r2SCAN meta-GGA run on PdRuF6 in R-3 (remark: the magnetic order is undecided) finished: total magnetic moment per formula unit = 0.00 μB
r2SCAN meta-GGA run on ZrMn₅P₃ in P2₁/m finished: total moment μ_tot = 0.75 μB per formula unit
r²SCAN+rVV10 run on Sr₁₄Sn₃As₁₂ in R3 finished: total spin moment = 0.00 μB per formula unit
r²SCAN+rVV10 run on K₂SrO₂ in P3̄m1 finished: total spin moment = 0.00 μB per formula unit
r2SCAN meta-GGA run on BaHg2CoO5 in I4/mcm finished: net magnetic moment = 0.00 μB per formula unit
OFR2 run on CeAu₄ZnGa in I4̄m2 (remark: another spin order may be lower) finished: net moment = 0.8 μB/formula unit
r²SCAN+rVV10 run on β-PtO2 in Pnnm finished: magnetic moment = 0.00 μB/formula unit
r²SCAN+U run on Nb3VO8 in Cm finished: net moment = 3.01 μB/formula unit
r2SCAN meta-GGA run on LiMn2Si in F-43m finished: magnetic moment = 1.0 μB/formula unit
PBE+U run on RbAg₇Fe₂O₆ in C2/m finished: total magnetic moment per formula unit = 0.00 μB
r²SCAN+rVV10 run on P₃N₃Br₃F₃ in Cmc2₁ finished: total magnetic moment = 0.00 μB/formula unit
r2SCAN meta-GGA run on K₃CuAu₂As₂ in C2/m finished: magnetic moment per formula unit = 0.00 μB